Q: What does HSE give for AcZn3Rb2F12 (space group R-3m, rhombohedral)?
A: The calculated band gap is 0.00 eV.

Task: estimate the HSE result for Hf3BSe3 (space group P2_1/m, monoclinic).
Answer: calculated band gap 0.00 eV

Task: estimate the r²SCAN result for tau-MnAl (space group P4/mmm).
Answer: calculated band gap 0.00 eV

Q: What does HSE give for PdLaSi2 (space group Cmcm, orthorhombic)?
A: The calculated band gap is 0.00 eV.

Q: What does HSE give for EuMgC2O6 (space group R-3, rhombohedral)?
A: The calculated band gap is 3.33 eV.

Q: What does GGA-PBEsol give for Al4AgCoRu3 (space group Fmm2, orthorhombic)?
A: The calculated band gap is 0.00 eV.

Q: What does r2SCAN+rVV10 give for PbCs4Ge3Br12 (space group Im-3m, cubic)?
A: The calculated band gap is 0.86 eV.

Task: estimate the LDA result for CdLi4N2 (space group C2/m, monoclinic) (biaxial ε_∥ = -2.4%, (0001) plane).
Answer: calculated band gap 0.41 eV